compound; space group; method; average distance from N to its 4 nearest neighbors [Å]; average distance from P to its 4 nearest neighbors [Å]
Sr9P5N; Cm; HSE06 hybrid DFT; 2.673; 3.023